DFT results

r2SCAN+D4 gives monoclinic TeCl₂F₂ [C2/c, No. 15] an energy of formation of -1.45 eV per atom.